First-principles data

PET-OMat-S (machine-learned potential) gives ScGaAlN3 [P3m1] a cell volume (6 atoms) of 74.06 Å³.

r2SCAN gives GaSc₃N₄ [P-43m] a unit-cell volume of 109.4 Å³, a number of formula units Z of 1 and a volume per atom of 13.67 Å³.

r2SCAN predicts that Ag₆ScCa [C2/m] has a unit cell volume of 306.2 Å³, a number of atoms in the cell of 16 and a volume per atom of 19.14 Å³.

r2SCAN+rVV10 gives K₂RbAsBr₆ [R3] a cell volume V (hexagonal axes) of 1093 Å³ and a number of formula units Z of 3.